Computed values

r2SCAN+rVV10 gives C10H14CrN2NaO8 in No. 15 a dNN(C–H) of 1.09 Å, a dNN(C–O) of 1.23 Å, a dNN(C–N) of 1.48 Å, a dNN(Cr–O) of 1.95 Å and a dNN(Na–O) of 2.47 Å.